Simulation summary

Formula & Space group & Case & Theory & Result \\
\hline
V$_{x}$Mg$_{1-x}$B$_{2}$ (x = 0.75) & P6/mmm & randomly mixed alloy & r2SCAN & mixing energy 5.3 meV/atom; Ω (regular solution model) 0.086 eV per shared site; D$_{calc}$ 4.53 g cm⁻³; relative volume deviation from Vegard's law -1.6 % \\
HfZr14Ta & Amm2 & - & r2SCAN & ⟨V$_{Bader}$⟩(Hf) 24.1 Å3; ⟨V$_{Bader}$⟩(Zr) 22.3 Å3; ⟨V$_{Bader}$⟩(Ta) 31.6 Å3 \\
NaBaIrH6 & F-43m & - & PBEsol & frequency of the lowest Γ-point optical mode (negative values denote imaginary frequencies) 110.2 cm⁻¹; mean electronic dielectric constant ε$_{∞}$ 3.863; n$_{avg}$ (long-wavelength limit, mean over directions) 1.966; double refraction (n$_{e}$ − n$_{o}$) 0.000 \\
hexagonal ReB$_{2}$ & P6$_{3}$/mmc & - & r2SCAN+D4 & formation enthalpy -0.47 eV per atom \\
cubic BP(110)/monoclinic Lu$_{2}$SiO$_{5}$(20$\bar{1}$) interface & - & - & r2SCAN+rVV10 with HSE06 band edges & E$_{v}$(BP) - E$_{v}$(Lu$_{2}$SiO$_{5}$) 2.97 eV; E$_{c}$(BP) - E$_{c}$(Lu$_{2}$SiO$_{5}$) -1.59 eV \\
Mg$_{4}$Au$_{3}$Bi & R$\bar{3}$m & - & r2SCAN & incompressibility 64 GPa \\
Na2AgTiF8 & Cmmm & - & HSE06 & theoretical electronic band gap 3.01 eV \\
V$_{2}$NiGa & Immm & - & r2SCAN & elastic shear modulus 71.0 GPa; E 184 GPa; Poisson's coefficient ν 0.30; D$_{calc}$ 7.46 g cm⁻³; bulk modulus (K) 153 GPa; universal anisotropy 2.7 \\
YCoNi$_{2}$Ga$_{4}$ & R$\bar{3}$m & - & r2SCAN & theoretical electronic band gap 0.00 eV \\
CaLaGaGe & Amm2 & - & r2SCAN & main component V$_{zz}$ of the EFG tensor at Ge -6.69 ×10²¹ V/m²; germanium electric field gradient (EFG) asymmetry parameter 0.05; magnitude of the Ge quadrupole coupling constant 31.7 MHz; highest Ge NQR frequency 5.29 MHz \\
HgAlBr$_{4}$ & P$\bar{1}$ & - & r2SCAN+rVV10 shifted to the HSE06 gap & static index of refraction (electronic only) 2.00; ε$_{inf}$ 3.99; refractive index n (λ = 589 nm) 2.09; birefringence Δn at long wavelengths 0.244; birefringence at a wavelength of 589 nm 0.330; Abbe's number 14 \\
Sc$_{4}$TiO$_{4}$Se$_{4}$ & C2/m & - & r2SCAN shifted to the HSE06 gap & theoretical onset energy in excess of the band gap E$_{g}$ 0.15 eV; photon energy at which the direct absorption coefficient reaches 10 μm⁻¹ 0.87 eV; linear absorption coefficient (direct transitions, 589 nm) 3.4 per μm; η$_{max}$ of an ideal 0.5 μm thick solar cell (direct transitions only) 18.1 % \\